{"compound": "SrIr", "space_group": "P63/mmc", "method": "r²SCAN+rVV10", "wavelength (dip in reflectance) [nm]": 390, "reflectance (dip in reflectance) [%]": 33}
{"compound": "ScAg2Zn10", "space_group": "Fmmm, No. 69", "method": "r2SCAN", "wavelength (dip in reflectance) [nm]": 580, "reflectance (dip in reflectance) [%]": 56}
{"compound": "Sr2Au6Al", "space_group": "Fm-3m, No. 225", "method": "r2SCAN", "wavelength (dip in reflectance) [nm]": 690, "reflectance (dip in reflectance) [%]": 64}
{"compound": "Am2Ta2O7", "space_group": "Fd-3m, No. 227", "method": "r2SCAN", "wavelength (dip in reflectance) [nm]": 640, "reflectance (dip in reflectance) [%]": 8}
{"compound": "YPt7P2", "space_group": "I4/mmm, No. 139", "method": "r2SCAN", "wavelength (dip in reflectance) [nm]": 490, "reflectance (dip in reflectance) [%]": 49}
{"compound": "Ag5ZnGa", "space_group": "P4/mmm, No. 123", "method": "r2SCAN", "wavelength (dip in reflectance) [nm]": 400, "reflectance (dip in reflectance) [%]": 43}
{"compound": "Zr3Ru2Pd", "space_group": "P4/mmm, No. 123", "method": "r2SCAN", "wavelength (dip in reflectance) [nm]": 400, "reflectance (dip in reflectance) [%]": 43}
{"compound": "La4BiTeS2", "space_group": "Imma, No. 74", "method": "r²SCAN+rVV10", "wavelength (dip in reflectance) [nm]": 660, "reflectance (dip in reflectance) [%]": 23}
{"compound": "Mg2GaAl2", "space_group": "Cmmm, No. 65", "method": "r2SCAN", "wavelength (dip in reflectance) [nm]": 580, "reflectance (dip in reflectance) [%]": 81}
{"compound": "Sc5MgCo4", "space_group": "P4/mmm, No. 123", "method": "r2SCAN", "wavelength (dip in reflectance) [nm]": 650, "reflectance (dip in reflectance) [%]": 45}
{"compound": "HfCoPdZn", "space_group": "F-43m, No. 216", "method": "r2SCAN", "wavelength (dip in reflectance) [nm]": 400, "reflectance (dip in reflectance) [%]": 37}
{"compound": "MgNiGe", "space_group": "Pnma, No. 62", "method": "r2SCAN", "wavelength (dip in reflectance) [nm]": 420, "reflectance (dip in reflectance) [%]": 40}
{"compound": "SmCoSi", "space_group": "P4/nmm", "method": "r2SCAN", "wavelength (dip in reflectance) [nm]": 450, "reflectance (dip in reflectance) [%]": 38}
{"compound": "Sc4RuAl", "space_group": "C2/c", "method": "r2SCAN", "wavelength (dip in reflectance) [nm]": 460, "reflectance (dip in reflectance) [%]": 43}
{"compound": "BaAgInSn2", "space_group": "I4mm, No. 107", "method": "r2SCAN", "wavelength (dip in reflectance) [nm]": 480, "reflectance (dip in reflectance) [%]": 52}
{"compound": "MnFeNiSi", "space_group": "F-43m, No. 216", "method": "r2SCAN", "wavelength (dip in reflectance) [nm]": 430, "reflectance (dip in reflectance) [%]": 41}